Calculated properties

When an O-site vacancy (VO) in BiTa7O19 (No. 188) (site 4h at 1/3 2/3 0.17, in the growth that favours it most) is calculated with r2SCAN with HSE06 band edges (remark: further charges may be stable), the ΔEf(q = +2) with the Fermi energy at the VBM is -4.35 eV, the ΔEf(q = +1) with the Fermi energy at the VBM is -1.22 eV and the ΔEf(q = 0) with the Fermi energy at the VBM is 2.00 eV.

We ran r2SCAN+rVV10 with HSE06 band edges on Mg on La's site in LaYTe3 (Cmcm) (in the growth that favours it most) and found that its ΔEf(q = +1) with the Fermi energy at the VBM is 1.86 eV, its ΔEf(q = 0) with the Fermi energy at the VBM is 1.16 eV and its ΔEf(q = -1) with the Fermi energy at the VBM is 1.18 eV.

We ran r2SCAN with HSE06 band edges on a Pb-on-Bi substitution (PbBi) in Bi2S6O21 (No. 2) (site 2i at 0.08 0.09 0.26, in the growth that favours it most) (remark: further charges may be stable) and found that its ΔEf(q = 0) with the Fermi energy at the VBM is 0.80 eV and its ΔEf(q = -1) with the Fermi energy at the VBM is 2.60 eV.

We ran r2SCAN with HSE06 band edges on a Ba-site vacancy (VBa) in double perovskite Ba2ScTaO6 (No. 225) (in the growth that favours it most) (remark: further charges may be stable) and found that its ΔEf(q = +2) with the Fermi energy at the VBM is 3.92 eV, its ΔEf(q = 0) with the Fermi energy at the VBM is 4.46 eV, its ΔEf(q = -1) with the Fermi energy at the VBM is 4.52 eV and its ΔEf(q = -2) with the Fermi energy at the VBM is 5.09 eV.

When P on Zn's site in Mg2ZnP2 (P3m1) (in the growth that favours it most) is calculated with r2SCAN with HSE06 band edges, the ΔEf(q = +3) with the Fermi energy at the VBM is 0.99 eV, the ΔEf(q = +2) with the Fermi energy at the VBM is 1.70 eV, the ΔEf(q = +1) with the Fermi energy at the VBM is 1.57 eV, the ΔEf(q = 0) with the Fermi energy at the VBM is 2.50 eV, the ΔEf(q = -1) with the Fermi energy at the VBM is 3.23 eV and the ΔEf(q = -2) with the Fermi energy at the VBM is 4.10 eV.

When a Si-on-B substitution (SiB) in Li3BO3 (No. 14) (in the growth that favours it most) is calculated with r2SCAN with HSE06 band edges, the ΔEf(q = +1) with the Fermi energy at the VBM is -2.58 eV, the ΔEf(q = 0) with the Fermi energy at the VBM is 2.63 eV and the ΔEf(q = -1) with the Fermi energy at the VBM is 7.20 eV.

We ran r2SCAN+rVV10 with HSE06 band edges on antisite Be on the Si sublattice (BeSi) in Cu2BeSiTe4 (No. 121) (in the growth that favours it most) (remark: further charges may be stable) and found that its ΔEf(q = -1) with the Fermi energy at the VBM is 1.10 eV and its ΔEf(q = -2) with the Fermi energy at the VBM is 1.24 eV.

We ran r2SCAN with HSE06 band edges on an In-on-Zn substitution (InZn) in ZnO (No. 186) (site 2b at 1/3 2/3 0.17, in the growth that favours it most) (remark: further charges may be stable) and found that its ΔEf(q = +1) with the Fermi energy at the VBM is -1.85 eV.

We ran r2SCAN with HSE06 band edges on a Eu-on-Cu substitution (EuCu) in Cu2ZnSnSe3S (No. 1) (site 1a at 0.3 0.76 0.53, in the growth that favours it most) (remark: further charges may be stable) and found that its ΔEf(q = +1) with the Fermi energy at the VBM is 1.44 eV.

When a N-on-S substitution (NS) in Cu2HgSiTeS3 (No. 8) (site 2a at 0.89 0 0.73, in the growth that favours it most) is calculated with r2SCAN with HSE06 band edges (remark: further charges may be stable), the ΔEf(q = 0) with the Fermi energy at the VBM is 2.75 eV and the ΔEf(q = -1) with the Fermi energy at the VBM is 3.33 eV.

We ran r2SCAN with HSE06 band edges on a C-on-O substitution (CO) in two-layer pseudowollastonite (CaSiO3) (site 8f at 0.11 0.31 0.75, in the growth that favours it most) (remark: further charges may be stable) and found that its ΔEf(q = +1) with the Fermi energy at the VBM is 0.91 eV, its ΔEf(q = 0) with the Fermi energy at the VBM is 4.01 eV and its ΔEf(q = -1) with the Fermi energy at the VBM is 7.84 eV.

When a S-on-F substitution (SF) in Ba2ScO3F (No. 107) (in the growth that favours it most) is calculated with r2SCAN with HSE06 band edges, the ΔEf(q = -1) with the Fermi energy at the VBM is 3.80 eV.